B1 VC was studied in SCAN, where its unit cell volume equals 71.45 Å³, its number of atoms in the cell equals 8 and its volume per atom equals 8.931 Å³.
Within DFT (r2SCAN), GeSb2Te4 (#166) is found to have a conventional cell volume (hexagonal axes, Z = 3) of 627.5 Å³.
InAl3Sb4 (#139) was studied in DFT (r2SCAN), where its unit cell volume (16 atoms) equals 396.7 Å³.
M-YTaO4 was studied in MACE-MPA-0+D3(BJ) (machine-learned potential), where its conventional cell volume (Z = 4) equals 298.2 Å³.
MgB2C2 (#140) was studied in DFT (LDA), where its unit cell volume equals 175.2 Å³ and its number of atoms in the cell equals 20.
Within DFT (LDA), NiMn (#166) is found to have a unit cell volume (hexagonal axes) of 60.06 Å³ and a number of formula units Z of 3.
C4H6O2N4 (#63) was studied in r2SCAN+rVV10, where its unit cell volume (64 atoms) equals 546.6 Å³.
Within rVV10, Bi7O5F11 (#5) is found to have a unit cell volume of 703.3 Å³ and a number of atoms in the cell of 46.
Within DFT (r2SCAN), CeRh3 (#221) is found to have a unit cell volume (4 atoms) of 65.52 Å³.
Within r2SCAN+rVV10, Ba7InSb2O2 (I4/mmm) is found to have a conventional cell volume (24 atoms) of 833.8 Å³.
Within PET-OMat-S (machine-learned potential), Hf3Cr5 (Cmmm) is found to have a volume of the unit cell of 257.4 Å³, a number of atoms in the cell of 16 and a volume per atom of 16.09 Å³.
Within MACE-MPA-0 (machine-learned potential), PbLaFeTiO6 (#216) is found to have a cell volume V of 499.5 Å³, a number of atoms in the cell of 40 and a volume per atom of 12.49 Å³.